Calculated properties

## TbRhO3 (Pnma), (100) surface
r2SCAN+U results
surface energy: 1.9 J/m2

## Y2CuO4 (Cmce, no. 64), (311) facet
r2SCAN+U+rVV10 results
surface energy: 1.3 J/m2